Compound  Symmetry  System  Method  Result
Nb7As4  C2/m  -  r2SCAN meta-GGA  resistivity–mean free path product along the worst axis 29.0 ×10⁻¹⁶ Ω m²
LiTaO2  P63/mmc  T/K = 300  r2SCAN meta-GGA  grain-interior phonon thermal conductivity parallel to a at 100 nm grain size 25 W/m·K; grain-interior phonon thermal conductivity parallel to b at 100 nm grain size 25 W/m·K; intragranular κ_lat along the c axis (grain size 100 nm) 2.9 W/m·K
HgGeS3  P-1  -  r2SCAN+rVV10  formation energy from the elements -0.32 eV per atom
Heusler CrFe2Ga  Fm-3m  -  DFT (PBEsol)  frequency of the lowest Γ-point optical mode (negative values denote imaginary frequencies) 211.3 1/cm